{"compound": "trigonal Ga3Ba3Ge2SbO14", "space_group": "No. 150", "method": "SevenNet-l3i5+D3(BJ) (machine-learned potential)", "volume of the conventional unit cell (Z = 1) [Å³]": 341.9}
{"compound": "trigonal ordered TiS1.5Se0.5", "space_group": "No. 156", "method": "GFN1-xTB (tight binding)", "remark": "doubtful: it relaxed to a cell whose proportions differ from the given one's by over 8%", "cell volume (6 atoms) [Å³]": 106.8, "volume per atom [Å³]": 17.80}